Simulation summary

* Mg2CdTe3 in Cc: r²SCAN and r²SCAN+rVV10 (remark: signs depend on the cell's orientation) Pockels coefficient (r51) -1.69 pm/V, Pockels coefficient (r13) -1.59 pm/V, Pockels coefficient (r31) -0.09 pm/V, Pockels coefficient (r53) 0.04 pm/V